{"formula": "Ta3As2", "sg": "P4/m, tetragonal", "xc": "r2SCAN", "energy of formation [eV/atom]": -0.45}
{"formula": "HgRbIF2", "sg": "P2_1/m, monoclinic", "xc": "r²SCAN+rVV10", "energy of formation [eV/atom]": -1.76}
{"formula": "Co6ZrGe6", "sg": "P6/mmm, hexagonal", "xc": "r2SCAN", "energy of formation [eV/atom]": -0.18}
{"formula": "RuHoGe", "sg": "Pnma, orthorhombic", "xc": "r2SCAN", "energy of formation [eV/atom]": -0.79}
{"formula": "LaIrCuGe2", "sg": "I-4m2", "xc": "r2SCAN", "energy of formation [eV/atom]": -0.64}
{"formula": "Nb2CoGe", "sg": "P21/m", "xc": "r2SCAN", "energy of formation [eV/atom]": -0.31}
{"formula": "ZrMoV2N4", "sg": "P-6m2, hexagonal", "xc": "r2SCAN", "energy of formation [eV/atom]": -1.03}
{"formula": "AlMo2WN4", "sg": "P3m1, trigonal", "xc": "PBEsol", "energy of formation [eV/atom]": -0.50}